According to r²SCAN, Ag6Te2Se (space group C2/m) has a solar absorptance of an opaque sample of 64 %, a luminous transmittance T_lum for a 10 nm thin film of 44 %, an energy width ΔE of the hyperbolic window of 0.00 eV and an average imaginary part of the interband relative permittivity (800–2500 nm) of 7.0.
According to r²SCAN, SrPtAs (space group P-6m2) has a solar absorptance of an opaque sample of 50 %, an energy width ΔE of the hyperbolic window of 0.62 eV and an average imaginary part of the interband relative permittivity (800–2500 nm) of 8.3.
At the r²SCAN level, ZrPdSi (space group Pnma) shows a solar absorptance of an opaque sample of 46 %, a luminous transmittance T_lum for a 10 nm thin film of 23 %, an energy width ΔE of the hyperbolic window of 0.00 eV and an average imaginary part of the interband relative permittivity (800–2500 nm) of 32.
At the r2SCAN+rVV10 level, Pb2SbAt (space group R-3m) shows a solar absorptance of an opaque sample of 42 %, a luminous transmittance T_lum for a 10 nm thin film of 11 %, an energy width ΔE of the hyperbolic window of 0.00 eV and an average imaginary part of the interband relative permittivity (800–2500 nm) of 9.8.
At the r²SCAN level, Ba2AgSn3 (space group Fmmm) shows a solar absorptance of an opaque sample of 55 %, a luminous transmittance T_lum for a 10 nm thin film of 30 %, an energy width ΔE of the hyperbolic window of 0.00 eV and an average imaginary part of the interband relative permittivity (800–2500 nm) of 18.
According to r2SCAN+rVV10, Tl8HgS4 (space group R-3m) has a solar absorptance of an opaque sample of 62 %, a luminous transmittance T_lum for a 10 nm thin film of 36 %, an energy width ΔE of the hyperbolic window of 0.00 eV and an average imaginary part of the interband relative permittivity (800–2500 nm) of 4.0.
According to r2SCAN+rVV10, BaPb2Sb2 (space group R-3m) has a solar absorptance of an opaque sample of 51 %, a luminous transmittance T_lum for a 10 nm thin film of 17 %, an energy width ΔE of the hyperbolic window of 0.00 eV and an average imaginary part of the interband relative permittivity (800–2500 nm) of 6.3.
According to r²SCAN, La2ZnRhO6 (space group R-3) has a solar absorptance of an opaque sample of 80 %, a luminous transmittance T_lum for a 10 nm thin film of 78 % and an average imaginary part of the interband relative permittivity (800–2500 nm) of 1.4.
At the r2SCAN+rVV10 level, SiTe (space group P-3m1) shows a solar absorptance of an opaque sample of 49 %, a luminous transmittance T_lum for a 10 nm thin film of 16 %, an energy width ΔE of the hyperbolic window of 0.00 eV and an average imaginary part of the interband relative permittivity (800–2500 nm) of 18.